Hf2 Ir3 Mg2 (R$\bar{3}$m) by r2SCAN meta-GGA → imaginary dielectric function ε$_2$ (interband only) at 3 eV 10, imaginary dielectric function ε$_2$ (interband only) at 5 eV 14
Fm-3m LaTe(100) on Aea2 Si2CN4(100) by r2SCAN+rVV10 (remark: this method failed a lab check: work of separation) → work of separation (WoS) 1.38 J m⁻²
In1 Sb2 Se1 (R3m) by r2SCAN+rVV10 → wavelength of the reflectance dip 410 nm, reflectance at the dip 48 %
P21/m HfSe3(001) on P63mc ZnO(11-20) by r2SCAN+rVV10 with HSE06 band edges → valence band offset E$_v$(HfSe$_3$) − E$_v$(ZnO) 0.800 eV, conduction band offset E$_c$(HfSe$_3$) − E$_c$(ZnO) -0.895 eV
Al2 Mg3 P4 (C2/c) by rMS-RPBEl → formation energy per atom -0.62 eV atom⁻¹
TiTa3Mn4 (P4/mmm) by r2SCAN meta-GGA → magnetic polarization J 0.048 T, spin polarization P at the Fermi energy -55 %
Br1 Cl1 Cs4 H2 (P2/m) by r2SCAN+rVV10 → electron DOS mass m$_{de}$ 0.53 m_e, conduction band effective density of states N$_c$ at 300 K 9.8e+18 cm⁻³, splitting between the lowest and second-lowest conduction bands 0.29 eV, valence-band hole effective mass 14 m_e, hole DOS effective mass 10 m_e, N$_v$ at 300 K 8.1e+20 cm⁻³
Hf1 N2 Sc1 (P4/mmm) by DFT (PBEsol) → density of states within about 0.4 eV of the Fermi energy 0.218 states/eV per atom